Simulation summary

When the (100) CuZr$_{4}$P surface [P4/mcc] (terminated by half a plane of Cu, with Zr beneath) is calculated with r²SCAN, the surface energy per unit area is 2.0 J m-2.

When the (11$\bar{1}$) AlBa$_{2}$Ge$_{2}$ surface [C2/m] is calculated with r²SCAN, the surface energy per unit area is 0.2 J m-2.

We ran r2SCAN+rVV10 on the (010) GaTlI$_{4}$ surface [P2$_{1}$/c] and found that its surface energy per unit area is 0.1 J m-2.

We ran r²SCAN on the (150) Pd$_{2}$Te surface [Cmc2$_{1}$] (remark: perhaps lowered by a distortion) and found that its surface energy per unit area is 0.5 J m-2.

We ran r²SCAN on the (021) Sn$_{7}$CuBa$_{24}$O$_{40}$ surface [I$\bar{4}$] and found that its surface energy per unit area is 0.6 J m-2.

When the (111) BiPr$_{3}$O$_{6}$ surface [Ia$\bar{3}$] is calculated with r²SCAN, the surface energy per unit area is 0.7 J m-2.

When the (11$\bar{2}$3) Pb$_{2}$Sb$_{2}$Te$_{3}$ surface [R$\bar{3}$m] is calculated with r2SCAN+rVV10 (remark: perhaps lowered by a distortion), the surface energy per unit area is 0.3 J m-2.

We ran r²SCAN on the (001) surface of PrNi2Ge2 [I4/mmm] (ending in half a plane of Pr over Ge) and found that its surface energy per unit area is 1.4 J m-2.